Q: What does r2SCAN+U give for Ce2FrBr8 in P-1?
A: The modulus of the Ce atomic spin moment with SO coupling is 0.57 Bohr magnetons and the net spin moment μ_S from a spin-orbit calculation is 0.98 μB per formula unit.

Q: What does HSE06 give for the Se 3d5/2 level in ZnMgSe2 in I-42d?
A: The binding energy relative to the valence band maximum is 52.12 eV.

Task: estimate the GFN1-xTB (tight binding) result for B5N4As in Imm2.
Answer: electronic DOS in a window of about ±0.4 eV centered on the Fermi energy 0.000 states/eV per atom

Task: estimate the r2SCAN shifted to the HSE06 gap result for BiB3S6 in P1.
Answer: theoretical onset–gap separation (E_onset − E_gap) 0.30 eV, absorption threshold for vertical transitions at α = 10 μm⁻¹ 2.43 eV, α_dir(589 nm) 1.6 per μm and theoretical maximum power conversion efficiency of a 0.5 μm thick solar cell from direct absorption 17.6 %

Task: estimate the r2SCAN + spin-orbit coupling result for Pb2PdBr6 in P21/c (remark: The undoped crystal's own electrons and holes change the coefficient by 10 μV/K or more up to 10¹⁸ per cm³ at 900 K, and the second set's often at heavier doping and lower temperature too. Those values hang on the gap, and on giving electrons and holes the same relaxation time. r2SCAN usually makes a gap too narrow. HSE06 gives these bands a gap of 2.34 eV).
Answer: intrinsic S(900 K) along the σ_max axis 85 μV K⁻¹, intrinsic S at T = 600 K along the principal axis with the second-largest σ -197 μV K⁻¹, intrinsic S at T = 900 K along the principal axis with the second-largest σ -31 μV K⁻¹, intrinsic Seebeck coefficient along the least conductive principal axis at 600 K -774 μV K⁻¹ and intrinsic Seebeck coefficient along the least conductive principal axis at 900 K -506 μV K⁻¹

Q: What does r2SCAN+rVV10 give for C11H7ClFN3O in P-1?
A: The m_h* along a is 0.95 m_0.

Q: What does r2SCAN give for Ga2Au9Sr3 in Immm?
A: The volume-normalised absorption cross-section of a small spherical particle in water over 400–700 nm is 26 μm²/μm³ and the volume-normalised absorption cross-section of a small spherical particle in water over 700–1350 nm is 4.5 μm²/μm³.

Task: estimate the r2SCAN result for Sb3AsS6 in Pmc21.
Answer: index of refraction for a-polarized light 3.850, index of refraction for b-polarized light 3.439 and n_c 2.797

Task: estimate the r2SCAN+rVV10 result for Y8CAs3Te3 in R-3m.
Answer: bare plasma frequency ω_pl 2.78 eV, rms electron group velocity at E_F 3.52 ×10⁵ m/s, resistivity–mean free path product (ρλ) 25.0 ×10⁻¹⁶ Ω m², smallest intraband plasma frequency 2.00 eV, maximum Drude plasma frequency 3.10 eV and ρλ along the most favorable axis 20.3 ×10⁻¹⁶ Ω m²

Task: estimate the r2SCAN+U result for ScNiBi2O6 in Pc.
Answer: average Bader volume of Bi 16.2 Å^3, average Bader volume of Ni 8.8 Å^3, average Bader volume of Sc 8.2 Å^3 and average Bader volume of O 12.5 Å^3

Task: estimate the r2SCAN with HSE06 band edges result for interstitial oxygen (O_{i}) in Cd2Na14O9 in P-3 (in the growth that favours it most).
Answer: ΔE_f(q = 0) with the Fermi energy at the VBM 0.81 eV, ΔE_f(q = -1) with the Fermi energy at the VBM 3.56 eV and ΔE_f(q = -2) with the Fermi energy at the VBM 6.49 eV

Task: estimate the r2SCAN+U result for LiMoO2 in C2/m.
Answer: VB1–VB2 splitting in the spin channel of the VBM 0.05 eV

Task: estimate the r2SCAN + spin-orbit coupling result for CB electrons in AlInZn3Se6 in R3.
Answer: (S²σ/τ)_max at T = 300 K 1.7 ×10¹⁰ W/(m K² s), (S²σ/τ)_max at T = 600 K 4.5 ×10¹⁰ W/(m K² s) and (S²σ/τ)_max at T = 900 K 9.7 ×10¹⁰ W/(m K² s)

Q: What does HSE06+D3 give for Al2NP in Pmma?
A: The cell parameter a is 4.939 Å, the b is 3.518 Å, the c lattice constant is 6.493 Å, the density ρ is 2.913 g cm⁻³ and the mean distance to the closest neighbouring atom is 1.962 Å.

Q: What does PBEsol+DMFT give for CuNiMo in P-6m2?
A: The maximum long-time d-shell magnetic moment in the paramagnetic phase is 0.051 Bohr magnetons, the largest instantaneous d-shell moment m_inst is 1.784 Bohr magnetons and the effective mass enhancement is 1.262.

Q: What does r2SCAN+D3(BJ) give for 2H-stannic sulfide in P-3m1 (+2.25% shear strain between [0001] and [11-20])?
A: The lowest q = 0 optical phonon frequency ν_opt (minus sign if imaginary) is 207.5 cm-1.